First-principles data

formula & symmetry & system & theory & remark & result \\
\hline
beta-Si3N4 & P63/m & interstitial O next to interstitial O & HSE06 & O_i–O_i can rearrange into a lower defect; the host may rearrange around O_i(-2) & binding energy (positive if they attract) (O_i(-2) + O_i(0) → O_i–O_i(-2)) 1.75 eV \\
zinc-blende GaAs & F-43m & Be on Ga's site next to a vacancy of Ga & HSE06 & Be_Ga–v_Ga can rearrange into a lower defect; v_Ga can rearrange into a lower defect & binding energy (positive if they attract) (Fermi level at mid-gap) -0.37 eV; binding energy (positive if they attract) (Fermi level at the conduction band's bottom) -0.92 eV \\
polar orthorhombic HfO2 & Pca21 & Sc at the Hf position complexed with Zr at the Hf position (Sc_Hf–Zr_Hf) & HSE06 & the host may rearrange around Sc_Hf(+1) & binding energy (positive if they attract) (Fermi level at the host's own trapped hole's level) -0.04 eV \\
monoclinic Ga2O3 & - & C at the O position complexed with Li at the Ga position (C_O–Li_Ga) & r2SCAN & C_O–Li_Ga(-1) has rearranged away from the named sites & binding energy (positive if they attract) (C_O(+1) + Li_Ga(-2) → C_O–Li_Ga(-1)) 1.37 eV \\
InGaZnO4 & P2/m & Sn on In's site next to a vacancy of Ga, an ordered alloy & HSE06 & Sn_In–v_Ga(+3) can rearrange into a lower defect; the host may rearrange around Sn_In–v_Ga(+3); the host may rearrange around v_Ga(0); v_Ga can rearrange into a lower defect & binding energy (positive if they attract) (Sn_In(+1) + v_Ga(0) + 2 h⁺ → Sn_In–v_Ga(+3)) 0.82 eV \\
ordered Hf0.5Zr0.5O2 & Pc & Ga at the Hf position complexed with Sc at the Hf position (Ga_Hf–Sc_Hf), an ordered alloy & HSE06 & Ga_Hf–Sc_Hf(-4) can rearrange into a lower defect; some electrons of Ga_Hf–Sc_Hf(-4) may be the host's own; the host may rearrange around Ga_Hf–Sc_Hf(-4); some electrons of Ga_Hf(-3) may be the host's own; the host may rearrange around Ga_Hf(-3) & binding energy (positive if they attract) (Fermi level at the conduction band's bottom) -0.32 eV \\
alpha-quartz SiO2 & P3221 & Hf at the Si position complexed with Mg at the Si position (Hf_Si–Mg_Si) & HSE06 & the host may rearrange around Hf_Si–Mg_Si(0); the host may rearrange around Mg_Si(0) & binding energy (positive if they attract) (Hf_Si(0) + Mg_Si(0) → Hf_Si–Mg_Si(0)) 1.98 eV \\
GaN & - & F at the N position complexed with Sn at the Ga position (F_N–Sn_Ga) & r2SCAN & - & binding energy (positive if they attract) (F_N(+2) + Sn_Ga(+1) → F_N–Sn_Ga(+3)) -1.34 eV; binding energy (positive if they attract) (F_N(0) + Sn_Ga(+1) → F_N–Sn_Ga(+1)) 1.48 eV \\